Computed values

SrLaGa4 (P6/mmm, no. 191); r²SCAN; plasma frequency: 2.86 eV; rms Fermi velocity: 5.35 ×10⁵ m/s; resistivity times mean free path: 33.1 ×10⁻¹⁶ Ω m²; lowest plasma frequency: 1.44 eV; highest plasma frequency: 3.36 eV; resistivity times mean free path along best axis: 24.4 ×10⁻¹⁶ Ω m²
Ca2N2F (C2/c, no. 15); r²SCAN; plasma frequency: 2.54 eV; rms Fermi velocity: 3.96 ×10⁵ m/s; resistivity times mean free path: 31.0 ×10⁻¹⁶ Ω m²; lowest plasma frequency: 0.29 eV; highest plasma frequency: 3.63 eV; resistivity times mean free path along best axis: 17.6 ×10⁻¹⁶ Ω m²
Sr2YCu4O8 (Cmmm, no. 65); r²SCAN; plasma frequency: 2.39 eV; rms Fermi velocity: 4.03 ×10⁵ m/s; resistivity times mean free path: 36.9 ×10⁻¹⁶ Ω m²; lowest plasma frequency: 0.71 eV; highest plasma frequency: 3.90 eV; resistivity times mean free path along best axis: 14.3 ×10⁻¹⁶ Ω m²
SrCu2GaAl2 (Cmcm); r²SCAN; plasma frequency: 3.12 eV; rms Fermi velocity: 6.11 ×10⁵ m/s; resistivity times mean free path: 33.8 ×10⁻¹⁶ Ω m²; lowest plasma frequency: 1.71 eV; highest plasma frequency: 3.82 eV; resistivity times mean free path along best axis: 23.3 ×10⁻¹⁶ Ω m²
Nb3Te4 (P63/m, no. 176); r2SCAN+rVV10; plasma frequency: 1.61 eV; rms Fermi velocity: 2.19 ×10⁵ m/s; resistivity times mean free path: 48.8 ×10⁻¹⁶ Ω m²; lowest plasma frequency: 0.50 eV; highest plasma frequency: 2.70 eV; resistivity times mean free path along best axis: 17.9 ×10⁻¹⁶ Ω m²
CoNiPt2 (Pmmm, no. 47); r²SCAN; plasma frequency: 6.43 eV; rms Fermi velocity: 4.87 ×10⁵ m/s; resistivity times mean free path: 7.31 ×10⁻¹⁶ Ω m²; lowest plasma frequency: 5.62 eV; highest plasma frequency: 7.17 eV; resistivity times mean free path along best axis: 5.59 ×10⁻¹⁶ Ω m²
Na2Sr2Tl (I4/mmm, no. 139); r²SCAN; plasma frequency: 3.95 eV; rms Fermi velocity: 6.29 ×10⁵ m/s; resistivity times mean free path: 21.1 ×10⁻¹⁶ Ω m²; lowest plasma frequency: 3.84 eV; highest plasma frequency: 4.00 eV; resistivity times mean free path along best axis: 20.7 ×10⁻¹⁶ Ω m²
delta-FeAl3Si2 (Pbcn, no. 60); r²SCAN; plasma frequency: 2.73 eV; rms Fermi velocity: 3.68 ×10⁵ m/s; resistivity times mean free path: 26.4 ×10⁻¹⁶ Ω m²; lowest plasma frequency: 2.11 eV; highest plasma frequency: 3.61 eV; resistivity times mean free path along best axis: 16.7 ×10⁻¹⁶ Ω m²
Sm2MgGe2 (P4/mbm); r²SCAN; plasma frequency: 2.48 eV; rms Fermi velocity: 4.38 ×10⁵ m/s; resistivity times mean free path: 36.8 ×10⁻¹⁶ Ω m²; lowest plasma frequency: 2.17 eV; highest plasma frequency: 2.99 eV; resistivity times mean free path along best axis: 25.1 ×10⁻¹⁶ Ω m²
Ba2Pd4GaSn3 (P-4m2, no. 115); r²SCAN; plasma frequency: 4.09 eV; rms Fermi velocity: 4.80 ×10⁵ m/s; resistivity times mean free path: 14.9 ×10⁻¹⁶ Ω m²; lowest plasma frequency: 3.13 eV; highest plasma frequency: 4.49 eV; resistivity times mean free path along best axis: 12.1 ×10⁻¹⁶ Ω m²
TaPd2Au2 (C2/m, no. 12); r²SCAN; plasma frequency: 3.69 eV; rms Fermi velocity: 5.21 ×10⁵ m/s; resistivity times mean free path: 19.9 ×10⁻¹⁶ Ω m²; lowest plasma frequency: 3.32 eV; highest plasma frequency: 4.08 eV; resistivity times mean free path along best axis: 16.6 ×10⁻¹⁶ Ω m²
RhZnAl2 (I-4m2); r²SCAN; plasma frequency: 5.84 eV; rms Fermi velocity: 8.41 ×10⁵ m/s; resistivity times mean free path: 13.1 ×10⁻¹⁶ Ω m²; lowest plasma frequency: 4.83 eV; highest plasma frequency: 6.29 eV; resistivity times mean free path along best axis: 11.7 ×10⁻¹⁶ Ω m²